Simulation summary

Q: What does r²SCAN+U give for Pb$_3$ZrTi$_2$O$_9$ in No. 25 (remark: the crystal is unstable)?
A: The O$_2$ release energy is 4.62 eV per molecule.

Q: What does r²SCANh give for W(AsO$_3$)(AsO$_4$) in No. 5 (species: O2, start: crystal) (remark: the crystal is unstable)?
A: The O$_2$ release energy is 0.49 eV per molecule.